Calculated properties

At the DFT (r2SCAN) level, trigonal strontium yttrium zirconium nitride SrY2Zr6N9 (P-31m) shows a conventional cell volume (18 atoms) of 234.5 Å³ and a volume per atom of 13.03 Å³.